According to LDA, TaFe$_{2}$In [Fm-3m, #225] has a cell volume (Z = 4) of 216.1 Å³.